First-principles data

Fe2TaSc2 (Cmmm, orthorhombic) / r2SCAN+rVV10 / unit cell volume: 170.0 Å³ / number of formula units Z: 2 / volume per atom: 17.00 Å³
InGeSb (R-3m, rhombohedral) / HSE / volume of the conventional unit cell (hexagonal axes, Z = 6): 559.4 Å³
L12 GaFe3 (Pm-3m, cubic) / GGA-PBEsol / volume of the unit cell (4 atoms): 46.59 Å³ / volume per atom: 11.65 Å³
Ni2PtCoSi4 (Pm, monoclinic) / GFN1-xTB (tight binding) (remark: doubtful: it relaxed to a cell whose proportions differ from the given one's by over 8%) / volume of the unit cell: 111.5 Å³ / number of formula units Z: 1
HfTeSe (P3m1, trigonal) / r2SCAN+D4 / cell volume V (3 atoms): 85.89 Å³
PtZrP (P-6m2, hexagonal) / GGA-PBE / volume of the conventional unit cell (Z = 1): 51.39 Å³
La2O3 (Pnma, orthorhombic) / r²SCAN / volume of the conventional unit cell (Z = 4): 316.9 Å³
Ti2IrSi2 (Immm) / HISS / unit cell volume: 144.0 Å³ / number of formula units Z: 2
NbVTa2C2 (P3m1, trigonal) / r²SCAN / volume of the conventional unit cell (Z = 1): 79.04 Å³
ZnAuY2Si2 (P-6m2, hexagonal) / HSE / cell volume (6 atoms): 121.5 Å³ / volume per atom: 20.26 Å³
Sr2NI (R-3m, rhombohedral) / optB88-vdW / unit cell volume (hexagonal axes, 12 atoms): 323.8 Å³
In2Zn2S5 (R3m, rhombohedral) / r2SCAN+D3(BJ) / unit cell volume (hexagonal axes): 586.7 Å³ / number of formula units Z: 3
Mn2PtNi5 (Cmmm) / GGA-PBEsol / unit cell volume: 183.3 Å³ / number of atoms in the cell: 16
MnScRbCl6 (P312, trigonal) / r²SCAN / cell volume: 271.6 Å³ / number of atoms in the cell: 9
TlLi3Na2Br6 (C2/m, monoclinic) / r2SCAN+rVV10 / cell volume (Z = 2): 595.0 Å³
SrHfO3 (Pnma) / r2SCAN+D3(BJ)-ATM / volume of the unit cell (Z = 4): 271.5 Å³ / volume per atom: 13.57 Å³
Pd3Cu (I4/mmm) / r2SCAN+rVV10 / volume of the conventional unit cell (Z = 2): 111.6 Å³
PtZr2Si2 (Immm, orthorhombic) / HSE / conventional cell volume: 168.0 Å³ / number of formula units Z: 2 / volume per atom: 16.80 Å³
GaN / OFR2 / conventional cell volume (4 atoms): 45.84 Å³ / volume per atom: 11.46 Å³
K2NiF4-type Rb2ZnF4 (I4/mmm) / GGA-PBEsol / unit-cell volume: 232.7 Å³ / number of atoms in the cell: 14
AlZn3CuPt9Ni2 (Pmmm, orthorhombic) / r²SCAN / volume of the conventional unit cell: 223.8 Å³ / number of atoms in the cell: 16
KAg3ZrSe3S (R3m) / HSE / conventional cell volume (hexagonal axes, Z = 3): 804.1 Å³
AlInMn (Fmmm, orthorhombic) / PET-OMat-S (machine-learned potential) / volume of the conventional unit cell (Z = 8): 442.1 Å³
ZnGeN2 (R3m) / PW91 / unit cell volume (hexagonal axes, 12 atoms): 145.1 Å³